Task: estimate the SevenNet-l3i5 (machine-learned potential) result for nickel disilicide (NiSi₂) (space group I4/mmm) (remark: doubtful: it relaxed to a cell whose proportions differ from the given one's by over 8%).
Answer: unit cell volume 72.20 Å³, number of formula units Z 2 and volume per atom 12.03 Å³

Task: estimate the PBEsol result for ZnYAsO (space group P4/nmm).
Answer: volume of the unit cell (8 atoms) 134.0 Å³

Task: estimate the r2SCAN result for Ti₇C₆ (space group R-3).
Answer: unit cell volume (hexagonal axes) 427.8 Å³ and number of formula units Z 3

Q: What does PBEsol give for PtCaSi (space group I4₁md)?
A: The conventional cell volume (12 atoms) is 244.9 Å³.

Task: estimate the MACE-MPA-0 (machine-learned potential) result for HgCdS₂ (space group P-4m2).
Answer: cell volume 106.9 Å³ and number of atoms in the cell 4

Q: What does HSE06 give for LiNO3 (space group R-3c)?
A: The volume of the conventional unit cell (hexagonal axes, 30 atoms) is 291.6 Å³.

Q: What does r2SCAN+rVV10 give for Lu2GeTe (space group I41/amd)?
A: The unit cell volume is 407.7 Å³ and the number of atoms in the cell is 16.

Task: estimate the HSE06 result for AgK₄Cl₅ (space group R-3m).
Answer: conventional cell volume (hexagonal axes, 30 atoms) 882.3 Å³

Task: estimate the r2SCAN result for MnTeSe (space group F-43m).
Answer: unit cell volume (Z = 16) 1188 Å³

Task: estimate the PET-MAD-S 1.6 (machine-learned potential) result for Al₂GaPSb₂ (space group Cm).
Answer: unit cell volume (12 atoms) 311.6 Å³

Q: What does r2SCAN give for LiNa₃Se₂ (space group P-4m2)?
A: The conventional cell volume is 145.0 Å³, the number of formula units Z is 1 and the volume per atom is 24.16 Å³.

Q: What does LDA give for Al₅As₃Se₃ (space group Pmm2)?
A: The unit cell volume (Z = 1) is 256.5 Å³.

Q: What does r2SCAN+rVV10 give for PdCs₂I₂Br₂ (space group Cmmm)?
A: The unit cell volume (14 atoms) is 610.1 Å³.

Task: estimate the r2SCAN result for Ca2Pd3 (space group Cmce).
Answer: volume of the conventional unit cell (Z = 4) 422.2 Å³ and volume per atom 21.11 Å³

Task: estimate the LDA result for Cu₃Zr₃SiGe₂ (space group P-62m).
Answer: cell volume V 136.8 Å³ and number of atoms in the cell 9

Q: What does r2SCAN give for strontium calcium orthosilicate (SrCaSiO₄) (space group Pnma)?
A: The conventional cell volume (Z = 4) is 385.0 Å³ and the volume per atom is 13.75 Å³.

Task: estimate the r2SCAN result for HgSrO₂ (space group R-3m).
Answer: volume of the conventional unit cell (hexagonal axes, Z = 3) 242.5 Å³

Task: estimate the PET-OMat-S (machine-learned potential) result for Ni₅Ir₄ (space group I4/mmm).
Answer: unit cell volume (18 atoms) 226.0 Å³ and volume per atom 12.55 Å³

Task: estimate the r2SCAN result for LiGe₂N₃ (space group Cmc2₁).
Answer: unit cell volume 266.9 Å³ and number of formula units Z 4

Q: What does BEEF-vdW give for AlGa₂PtLa (space group Imm2)?
A: The cell volume V is 205.9 Å³ and the number of atoms in the cell is 10.

Q: What does HSE06 give for V₂HfSiC₄ (space group P3m1)?
A: The conventional cell volume is 96.42 Å³ and the number of atoms in the cell is 8.

Q: What does r2SCAN give for Cu₄ZrHf₂Si₄ (space group Immm)?
A: The cell volume V is 321.6 Å³ and the number of atoms in the cell is 22.

Task: estimate the r2SCAN+rVV10 result for CeKSe₂ (space group R-3m).
Answer: cell volume V (hexagonal axes) 373.4 Å³, number of formula units Z 3 and volume per atom 31.12 Å³

Q: What does HISS give for RuPd2NiGe2 (space group P-4m2)?
A: The volume of the unit cell (Z = 1) is 84.70 Å³.

Q: What does r2SCAN+rVV10 give for niobium iron antimonide (NbFeSb) (space group F-43m)?
A: The volume of the unit cell (12 atoms) is 206.3 Å³.

Task: estimate the LDA result for Pd₂LaSi₂ (space group I4/mmm).
Answer: volume of the conventional unit cell (10 atoms) 174.9 Å³

Task: estimate the r2SCAN result for Zr3InS (space group Cmcm).
Answer: unit-cell volume (Z = 4) 422.6 Å³

Q: What does optB86b-vdW give for In₂SrI₈ (space group C2/m)?
A: The conventional cell volume is 983.8 Å³, the number of formula units Z is 2 and the volume per atom is 44.72 Å³.

Q: What does PET-OMat-S (machine-learned potential) give for SnPtRhSc (space group I-4m2)?
A: The cell volume is 138.3 Å³ and the number of formula units Z is 2.

Task: estimate the r2SCAN result for Ir₃InS₅ (space group Pmn2₁).
Answer: cell volume (Z = 2) 308.0 Å³

Task: estimate the LDA result for CsTlAg2Br3Cl (space group P1).
Answer: cell volume 246.5 Å³ and number of formula units Z 1

Q: What does r2SCAN give for Cu₂ScMg (space group P6₃/mmc)?
A: The unit cell volume is 132.6 Å³ and the number of formula units Z is 2.